crystal, symmetry, system, method, remark, result, experimental value
BiInMg, Pnma, -, r²SCAN+rVV10, -, bulk modulus B_0 37 GPa, -
melt-quenched amorphous Si0.41Sc0.22Ta0.21La0.16O1.67N0.16, -, -, a learned potential, -, ρ 4.670 g cm⁻³; number density 72.025 atoms/nm³; average cation CN 5.251, -
Ag2FrKTe2, P-3m1, -, HSE06, -, lowest optical phonon frequency at Γ (imaginary shown as negative) 33.86 cm⁻¹, -
Na2OS2Ti, P21/c, n-type carriers, r²SCAN + SOC, "The electrons are so heavy that they may hop rather than move in bands, which the calculation assumes", peak thermoelectric power factor per relaxation time at 300 K 11 ×10¹⁰ W/(m K² s); peak thermoelectric power factor per relaxation time at 600 K 14 ×10¹⁰ W/(m K² s); peak thermoelectric power factor per relaxation time at 900 K 14 ×10¹⁰ W/(m K² s), -
FeRh5Zr6, Cmmm, -, r2SCAN, -, enthalpy of formation -0.7 eV per atom, -
AlBiF4Se2, P21, -, r²SCAN+rVV10, -, enthalpy of formation -2.4 eV per atom, -
C49 HfGe2(021)/monoclinic MgGeO3(110), -, -, r²SCAN+rVV10 with HSE06 band edges, this method failed a lab check: a barrier's change between two metals on one substrate, φ_Bn 0.462 eV; φ_Bp 4.12 eV, -
galena (PbS), Fm-3m, holes, HSE06 + SOC, -, maximum PF/τ at 300 K with a Seebeck coefficient of at least 100 μV/K in magnitude 4.6 ×10¹⁰ W/(m K² s); maximum PF/τ at 600 K with a Seebeck coefficient of at least 100 μV/K in magnitude 16 ×10¹⁰ W/(m K² s), -
CaPdSi2, Immm, -, r2SCAN, -, volume-normalised absorption cross-section of a small spherical particle in water over 400–700 nm 17 μm²/μm³; volume-normalised absorption cross-section of a small spherical particle in water over 700–1350 nm 6.7 μm²/μm³, -
GeNi2Y5, I4/mcm, -, r2SCAN, -, plasma frequency 2.03 eV; RMS Fermi velocity 2.04 ×10⁵ m/s; ρ_0λ product 26.6 ×10⁻¹⁶ Ω m²; lowest plasma frequency ω_p 1.98 eV; largest intraband plasma frequency 2.13 eV; best-axis ρλ 26.2 ×10⁻¹⁶ Ω m², -
InLaS3, Pnma, "S-site F (F_S), growth environment most conducive to this defect, lattice site 4c (0.35, 0.25, 0.51)", r²SCAN with HSE06 band edges, -, defect formation energy of the +1 charge state for E_F at the valence band edge -0.84 eV; defect formation energy of the 0 charge state for E_F at the valence band edge 0.94 eV; defect formation energy of the -1 charge state for E_F at the valence band edge 2.94 eV, -
"Fm-3m Pt(111) on Pm-3m LiTl(110), fit 3", -, -, r²SCAN+rVV10, -, W_sep 3.15 J/m2; shortest nearest-neighbor distance across the interface 2.55 Å; contact potential difference V_CPD 2.23 eV, -
Ge2Nb5Sb, I4/mcm, -, r2SCAN, -, plasma frequency 4.17 eV; RMS Fermi velocity 4.84 ×10⁵ m/s; ρ_0λ product 14.3 ×10⁻¹⁶ Ω m²; lowest plasma frequency ω_p 3.96 eV; largest intraband plasma frequency 4.55 eV; best-axis ρλ 12.3 ×10⁻¹⁶ Ω m², -
B2LiO6Sb, P21/c, antimony-121 Mössbauer spectra, r2SCAN, -, chemical isomer shift of antimony with respect to InSb 8.88 mm/s; electric quadrupole interaction parameter eQV_zz for antimony 1.10 mm/s; principal component of the electric field gradient at the antimony site -2.51 ×10²¹ V/m²; electric field gradient asymmetry η at the antimony nucleus 0.96, -
Sr4As2O, I4/mmm, "Sr vacancy, site 4c at 0 0.5 0, in the growth that favours it most", r²SCAN+rVV10 with HSE06 band edges, further charges may be stable, defect formation energy at mid-gap 0.97 eV, -
Sc(Ni0.75Pd0.25)2Sn, Fm-3m, disordered solid solution, r2SCAN, -, mixing enthalpy ΔH_mix 16.5 meV per atom; regular-solution interaction parameter 0.176 eV per shared site; mass density 8.09 g cm⁻³; departure of the cell volume from Vegard's law (positive if larger) 0.5 %, -
ZrCrSi, Pnma, "(100) surface, ending in Zr over Cr", r2SCAN, -, mean of the two principal surface stresses (tension positive) 0.1 N/m, -
CoSn8, P-62m, -, r2SCAN, -, Co 3d contribution to N(E_F) in states per eV per Co atom 0.97; Sn 5s contribution to N(E_F) in states per eV per Sn atom 0.10; Sn 5p contribution to N(E_F) in states per eV per Sn atom 0.35, -
Au6Cu2Pd, C2/m, -, r2SCAN, -, principal component of the electric field gradient at the palladium site -0.47 ×10²¹ V/m²; electric field gradient asymmetry η at the palladium nucleus 0.95; absolute value of eQV_zz/h at the palladium nucleus 7.55 MHz; highest zero-field quadrupole resonance frequency of the Pd nuclei 2.01 MHz; principal component of the electric field gradient at the copper site 0.83 ×10²¹ V/m²; electric field gradient asymmetry η at the copper nucleus 0.20, -
Co6Nb7, R-3m, -, r2SCAN, -, logarithmic volume derivative of the magnetic moment 5.68; bulk modulus B 171 GPa, -
CdPtSbO6, P-31c, -, r2SCAN, -, Pt-projected spin moment magnitude from a calculation with spin-orbit coupling 0.20 μB; total spin magnetization with SOC 0.73 μB per formula unit, -
CoFe5, P2/m, -, r2SCAN, -, a-axis lattice constant 4.020 Å; unit-cell parameter b 2.846 Å; c lattice constant 6.369 Å; mass density 8.117 g cm⁻³; mean NN distance 2.453 Å; mean nearest-neighbour (NN) distance of cobalt for a coordination number of 8 2.453 Å, -
Zr5Al3C2, Cmcm, -, r2SCAN, -, mass density 5.38 g cm⁻³; E_hull (compound itself excluded from the hull) 60 meV per atom; cohesive energy 6.13 eV per atom; electronic DOS g(E_F) 0.39 per eV per atom, -
Fe14GeV, Cmmm, -, r²SCAN + SOC, -, vanadium orbital moment m_orb for S ∥ c -0.025 μB; vanadium orbital moment m_orb for S ∥ a -0.026 μB, -
GeInNaSe4, I-4, -, r²SCAN+rVV10 shifted to the HSE06 gap, -, refractive index for 589 nm light polarised normal to the c axis 2.72; n_c(589 nm) 2.57, -
"cubic TiC(100)/body-centered cubic V(100), coincidence cell 2", -, -, r²SCAN+rVV10, -, W_sep 3.62 J/m2; shortest nearest-neighbor distance across the interface 2.08 Å; contact potential difference V_CPD 0.703 eV, -
Y2RuAl, P4/mmm, -, r2SCAN, -, "resistivity × MFP, worst axis 15.2 ×10⁻¹⁶ Ω m²", -
Al2Cl2SSe, P-1, -, LDA, -, enthalpy of formation -1.4 eV per atom, -
AgNdPb, P63mc, -, r2SCAN, -, L* value 78; CIELAB a* 0.00; CIE b* 6; CIELAB chroma C* 6, -
Sc5Se4Si, I4/m, -, r2SCAN, -, electron–phonon coupling constant λ 0.34; relative contribution of the three lowest phonon branches to λ 12 %; superconducting critical temperature T_c 0.00 K; anisotropic T_c 0.11 K; γ (with electron-phonon mass enhancement) 16 mJ/(K² mol of formula units); sum of the spin-up and spin-down DOS at the Fermi energy 0.50 per eV per atom, -
O5V2, Pnma, -, r²SCAN+rVV10, -, E_above_hull 26 meV per atom; cohesive energy 5.93 eV per atom; mass density 3.49 g cm⁻³, "O5V2 (Pmmn): cohesive energy = 5.56 eV per atom; O5V2 (orthorhombic, Pmmn): density = 3.35 g/cm³ (theoretical density)"
TmAgSe2, P212121, interstitial Tm, r²SCAN with HSE06 band edges, "From another starting structure this defect rearranged the whole cell, so a lower form exists, its energies are upper limits, and its levels may be wrong", non-4f unpaired-electron count for net charge +3 0.00; non-4f unpaired-electron count for net charge +2 1; non-4f unpaired-electron count for net charge +1 0.00; non-4f unpaired-electron count for net charge 0 1, -